Crystal & Symmetry & Theory & Result \\
\hline
orthorhombic La$_{4}$PtCu$_{2}$Pd & Pmm2, orthorhombic & r²SCAN & unit-cell volume (8 atoms) 203.2 Å³ \\
B33 ZrNi & Cmcm, orthorhombic & GGA-PBE & unit-cell volume (8 atoms) 134.4 Å³ \\
tetragonal AlInO$_{2}$ & I4mm, tetragonal & OFR2 & unit-cell volume 119.7 Å³; number of formula units Z 2 \\
tetragonal TaPd$_{9}$Sn$_{2}$ & P4/mmm, tetragonal & r²SCAN & unit-cell volume (Z = 1) 189.0 Å³; volume per atom 15.75 Å³ \\
orthorhombic Pb$_{6}$S$_{2}$Te$_{3}$Se & Amm2, orthorhombic & optB86b-vdW & unit-cell volume 742.8 Å³; number of atoms in the cell 24 \\
orthorhombic BaCu$_{2}$TiS$_{4}$ & I222, orthorhombic & HSE & unit-cell volume (Z = 2) 369.6 Å³ \\
tetragonal ScHfNi & P4/nmm, tetragonal & r2SCAN+rVV10 & unit-cell volume 116.3 Å³; number of formula units Z 2 \\
rhombohedral TiTa$_{4}$ & R$\bar{3}$m, rhombohedral & r²SCAN & unit-cell volume (hexagonal axes, 15 atoms) 267.8 Å³ \\
Ag2GeSn & P4/mmm & r²SCAN & unit-cell volume (4 atoms) 79.13 Å³; volume per atom 19.78 Å³ \\
orthorhombic FeNi & Pnma, orthorhombic & r²SCAN & unit-cell volume (Z = 8) 180.2 Å³ \\
rhombohedral SrCaNI & R3m, rhombohedral & PET-MAD-S 1.6 (machine-learned potential) & unit-cell volume (hexagonal axes, 12 atoms) 298.3 Å³ \\
Ag4P3 & P1 & r2SCAN+rVV10 & unit-cell volume 1393 Å³; number of atoms in the cell 77 \\